alpha-WP₂, Sb_W, sublattice concentration 1/12; r2SCAN+SOC; average DOS within approximately ±0.4 eV of the Fermi level 0.327 states/eV per atom
AlZn₂AgLa₄ [No. 166]; LDA; average DOS within approximately ±0.4 eV of the Fermi level 0.918 states/eV per atom
AuYSi [No. 36]; r2SCAN+SOC; average DOS within approximately ±0.4 eV of the Fermi level 0.381 states/eV per atom
Ir₅TiMg₂B₂ [No. 127], Pt_Ir (4-fold site), sublattice concentration 1/20; PBEsol; average DOS within approximately ±0.4 eV of the Fermi level 0.218 states/eV per atom